Calculated properties

| Formula | Space group | Method | Result |
|---|---|---|---|
| tetragonal LuMn2Ge2 | I4/mmm | DFT (r2SCAN) | volume of the conventional unit cell (10 atoms) 172.5 Å³ |
| cubic Ca3CdO | Pm-3m | DFT-PBEsol | volume of the conventional unit cell 112.4 Å³; number of atoms in the cell 5 |
| tetragonal Hf3TiO8 | P4/mmm | DFT-PBE | volume of the conventional unit cell 127.9 Å³; number of formula units Z 1 |
| monoclinic Sc6P2S3 | C2/m | DFT (r2SCAN) | volume of the conventional unit cell (Z = 2) 423.1 Å³ |
| tetragonal CaZn2Al2 | I4/mmm | r2SCAN+rVV10 | volume of the conventional unit cell 188.1 Å³; number of formula units Z 2 |
| monoclinic Li2Nb3Cl9 | C2/m | DFT (r2SCAN) | volume of the conventional unit cell 1435 Å³; number of atoms in the cell 56 |
| tetragonal Ni2FeSi | P4/mmm | DFT (r2SCAN) | volume of the conventional unit cell 43.24 Å³; number of atoms in the cell 4 |
| tetragonal ZnAl2SnP4 | I-42m | DFT-PBEsol | volume of the conventional unit cell 341.2 Å³; number of formula units Z 2; volume per atom 21.32 Å³ |
| In8Se7S | Cm | PBE+D3(BJ) | volume of the conventional unit cell 925.3 Å³; number of atoms in the cell 32 |
| trigonal PtAuPb2 | P-3m1 | PET-OMat-S (machine-learned potential) | volume of the conventional unit cell 99.19 Å³; number of formula units Z 1; volume per atom 24.80 Å³ |
| BaCa5Ga2O2 | I4/mmm | SevenNet-l3i5 (machine-learned potential) | volume of the conventional unit cell (20 atoms) 475.9 Å³ |
| monoclinic Ca3MgO12 | C2 | DFT (r2SCAN) | volume of the conventional unit cell 363.7 Å³; number of formula units Z 2 |
| Nb4VIr5 | P4/mmm | DFT (r2SCAN) | volume of the conventional unit cell (Z = 1) 154.1 Å³; volume per atom 15.41 Å³ |
| trigonal DyV2O6 | P-31m | CHGNet 0.3.0 (machine-learned potential) | volume of the conventional unit cell 107.4 Å³; number of formula units Z 1 |
| hexagonal molybdenum mononitride | P63/mmc | PET-OMAD-S (machine-learned potential) | volume of the conventional unit cell (8 atoms) 78.50 Å³ |
| orthorhombic CaPtZn2 | Cmcm | DFT (r2SCAN) | volume of the conventional unit cell (Z = 4) 301.8 Å³; volume per atom 18.86 Å³ |